Within r²SCAN, Cu$_{3}$NbSe$_{3}$S (space group R3m) is found to have a unit cell volume (hexagonal axes, 24 atoms) of 531.8 Å³ and a volume per atom of 22.16 Å³. InAl$_{3}$NSb$_{3}$ (space group R3m) was studied in OFR2, where its unit cell volume (hexagonal axes) equals 609.1 Å³ and its number of formula units Z equals 3. Within AM05, Au$_{2}$SnSb (space group P$\bar{6}$m2) is found to have a unit cell volume (Z = 1) of 91.33 Å³. CePN$_{3}$ (space group Cmcm) was studied in r²SCAN, where its volume of the unit cell (Z = 12) equals 790.8 Å³ and its volume per atom equals 13.18 Å³. Ba$_{8}$PtO$_{2}$ (space group C2/m) was studied in r²SCAN, where its unit cell volume (22 atoms) equals 931.5 Å³ and its volume per atom equals 42.34 Å³. Within r²SCAN, ZrCuSi$_{2}$ (space group P4/nmm) is found to have a cell volume V of 123.8 Å³ and a number of atoms in the cell of 8. Ca$_{3}$ScAu$_{4}$ (space group P4/mmm) was studied in r²SCAN, where its cell volume V (8 atoms) equals 179.3 Å³. Hf$_{2}$Ir$_{2}$Bi (space group P4/mbm) was studied in GGA-PBE, where its cell volume V equals 199.1 Å³ and its number of formula units Z equals 2. SrHfTe$_{6}$ (space group Amm2) was studied in PBE+D3(BJ), where its cell volume V equals 463.3 Å³ and its number of atoms in the cell equals 16. Within r2SCAN+rVV10, CdZn$_{2}$O$_{3}$ (space group Cc) is found to have a cell volume V (Z = 4) of 311.3 Å³. DyNi4P12 (space group Im-3) was studied in GGA-PBE, where its cell volume V (34 atoms) equals 493.3 Å³. Within MS2, LaZnGe (space group P6/mmm) is found to have a unit cell volume of 135.4 Å³ and a number of atoms in the cell of 6. Fe$_{3}$(HPO$_{4}$)(H$_{2}$PO$_{4}$)(OH)$_{6}$·6H$_{2}$O (space group P1) was studied in r2SCAN+U+rVV10, where its unit cell volume (46 atoms) equals 372.6 Å³. alpha-Ti (space group P6$_{3}$/mmc) was studied in EAM (force field), where its cell volume equals 35.74 Å³ and its number of atoms in the cell equals 2. Sb6S2Te7 (space group C2/m) was studied in MACE-MPA-0+D3(BJ) (machine-learned potential), where its unit cell volume (30 atoms) equals 891.5 Å³. Li6TaTe4I3 (space group R3) was studied in PBE0, where its cell volume (hexagonal axes, Z = 3) equals 1360 Å³.